Calculated properties

formula  space group  method  remark  result  experiment
GeSi2As3  C2/m, No. 12  r2SCAN+rVV10  -  highest phonon frequency ω_max 508 cm^-1; ⟨ω_ph⟩ 230 cm^-1; θ_D (from mean phonon frequency) 441 K; widest gap in the phonon density of states 74 cm^-1; ZPVE 42.8 meV per atom; c_v at 298 K 0.374 J/(g K)  -
BaCu2(AsO4)2  P21/c  r2SCAN  -  highest phonon frequency ω_max 876 cm^-1; highest longitudinal-optic mode frequency at the Brillouin zone centre 867 cm^-1; ⟨ω_ph⟩ 366 cm^-1; θ_D (from mean phonon frequency) 701 K; widest gap in the phonon density of states 200 cm^-1; ZPVE 68.0 meV per atom  -
Cs3NaCr2O8  P-3m1, No. 164  r2SCAN  -  highest phonon frequency ω_max 996 cm^-1; highest longitudinal-optic mode frequency at the Brillouin zone centre 996 cm^-1; ⟨ω_ph⟩ 320 cm^-1; θ_D (from mean phonon frequency) 615 K; widest gap in the phonon density of states 473 cm^-1; ZPVE 59.6 meV per atom  -
Eu2H3Br  P-3m1  r2SCAN  -  highest phonon frequency ω_max 1088 cm^-1; highest longitudinal-optic mode frequency at the Brillouin zone centre 1088 cm^-1; ⟨ω_ph⟩ 466 cm^-1; θ_D (from mean phonon frequency) 893 K; widest gap in the phonon density of states 339 cm^-1; ZPVE 86.6 meV per atom  -
KEuPS4  Pnma, No. 62  r2SCAN+rVV10  has imaginary modes  highest phonon frequency ω_max 593 cm^-1; highest longitudinal-optic mode frequency at the Brillouin zone centre 592 cm^-1  -
H  Pa-3  r2SCAN+rVV10  At 298 K the displacement of H is too large for harmonic theory to hold  highest phonon frequency ω_max 4417 cm^-1; ⟨ω_ph⟩ 866 cm^-1; θ_D (from mean phonon frequency) 1662 K; widest gap in the phonon density of states 4143 cm^-1; ZPVE 161.1 meV per atom; c_v at 298 K 19.6 J/(g K)  H (normal hydrogen, P63/mmc): Debye temperature = 105 K (measured at about half the Debye temperature)
monoclinic erbium oxide hydroxide  -  r2SCAN  -  highest phonon frequency ω_max 3816 cm^-1; highest longitudinal-optic mode frequency at the Brillouin zone centre 3816 cm^-1; ⟨ω_ph⟩ 642 cm^-1; θ_D (from mean phonon frequency) 1231 K; widest gap in the phonon density of states 2951 cm^-1; ZPVE 119.3 meV per atom  -
NdZnSbO  P4/nmm, No. 129  r2SCAN  -  highest phonon frequency ω_max 515 cm^-1; highest longitudinal-optic mode frequency at the Brillouin zone centre 506 cm^-1; ⟨ω_ph⟩ 184 cm^-1; θ_D (from mean phonon frequency) 352 K; widest gap in the phonon density of states 87 cm^-1; ZPVE 34.2 meV per atom  -
CsCl-type YbAg  -  r2SCAN  -  highest phonon frequency ω_max 113 cm^-1; ⟨ω_ph⟩ 76 cm^-1; θ_D (from mean phonon frequency) 146 K; widest gap in the phonon density of states 0 cm^-1; ZPVE 14.1 meV per atom; c_v at 298 K 0.175 J/(g K)  -
alpha-Hf(HPO4)2·H2O  -  r2SCAN+rVV10  -  highest phonon frequency ω_max 3725 cm^-1; ⟨ω_ph⟩ 783 cm^-1; θ_D (from mean phonon frequency) 1502 K; widest gap in the phonon density of states 1449 cm^-1; ZPVE 145.6 meV per atom; c_v at 298 K 0.583 J/(g K)  -
Zn3GaCr8S16  R3m, No. 160  r2SCAN  -  highest phonon frequency ω_max 391 cm^-1; ⟨ω_ph⟩ 247 cm^-1; θ_D (from mean phonon frequency) 475 K; widest gap in the phonon density of states 0 cm^-1; ZPVE 46.0 meV per atom; c_v at 298 K 0.514 J/(g K)  -
ThP2S6  P42/m  r2SCAN+rVV10  -  highest phonon frequency ω_max 633 cm^-1; ⟨ω_ph⟩ 265 cm^-1; θ_D (from mean phonon frequency) 509 K; widest gap in the phonon density of states 86 cm^-1; ZPVE 49.3 meV per atom; c_v at 298 K 0.390 J/(g K)  -
cubic Mg3B7O13Br boracite  -  r2SCAN  -  highest phonon frequency ω_max 1294 cm^-1; highest longitudinal-optic mode frequency at the Brillouin zone centre 1269 cm^-1; ⟨ω_ph⟩ 621 cm^-1; θ_D (from mean phonon frequency) 1192 K; widest gap in the phonon density of states 0 cm^-1; ZPVE 115.6 meV per atom  -
Mn5Ge3  P63/mcm  r2SCAN  -  highest phonon frequency ω_max 347 cm^-1; ⟨ω_ph⟩ 185 cm^-1; θ_D (from mean phonon frequency) 354 K; widest gap in the phonon density of states 0 cm^-1; ZPVE 34.4 meV per atom; c_v at 298 K 0.377 J/(g K)  -
magnesium dinitrate  Pa-3, No. 205  r2SCAN  -  highest phonon frequency ω_max 1515 cm^-1; highest longitudinal-optic mode frequency at the Brillouin zone centre 1511 cm^-1; ⟨ω_ph⟩ 580 cm^-1; θ_D (from mean phonon frequency) 1113 K; widest gap in the phonon density of states 361 cm^-1; ZPVE 107.9 meV per atom  -
Ag2ScAlTe4  I-4, No. 82  r2SCAN+rVV10  -  highest phonon frequency ω_max 316 cm^-1; highest longitudinal-optic mode frequency at the Brillouin zone centre 316 cm^-1; ⟨ω_ph⟩ 130 cm^-1; θ_D (from mean phonon frequency) 250 K; widest gap in the phonon density of states 90 cm^-1; ZPVE 24.3 meV per atom  -